r2SCAN run on D03 Fe3Co, T = 600 K (remark: metallic, and in good metals electrons carry most of the heat; by PBEsol, their part is 130 W/(m K) at 300 K; the lattice part leaves out scattering by electrons, so may be too high) finished: phonon thermal conductivity = 38 W/m·K, κL (isotopically pure) = 38 W/m·K, lattice thermal conductivity of a polycrystal with 100 nm grains = 29 W/m·K, lattice thermal diffusivity (D_lat) = 11 mm²/s, isochoric volumetric heat capacity = 3.53 MJ/(m³ K), Cv-weighted anharmonic phonon linewidth as % of frequency = 0.50